Calculated properties

Within r2SCAN, intrinsic part, bands filled at 300 K, hexagonal Hf₂S in P6₃/mmc is found to have a σSH (r2SCAN, spin ∥ spin current) of 137 ħ/e S/cm and a spin-Hall conductivity (SHC) at the r²SCAN level of -129 ħ/e S/cm.
Within r2SCAN+rVV10 with HSE06 band edges, a magnesium-site vacancy in cubic ordered Mg₀.₇₅Zn₀.₂₅Se in P4̄3m (in the growth environment that most promotes this defect) (remark: further charges may be stable) is found to have a ΔEf(q = +4) with the Fermi energy at the VBM of 1.77 eV, a ΔEf(q = +3) with the Fermi energy at the VBM of 1.12 eV, a ΔEf(q = +2) with the Fermi energy at the VBM of 1.12 eV, a ΔEf(q = 0) with the Fermi energy at the VBM of 2.62 eV, a ΔEf(q = -1) with the Fermi energy at the VBM of 3.31 eV and a ΔEf(q = -2) with the Fermi energy at the VBM of 5.22 eV.